Simulation summary

Formula  Space group  Method  Volume [Å³ per atom]
PbCd4S3Se2  C2/m  r2SCAN meta-GGA  22.5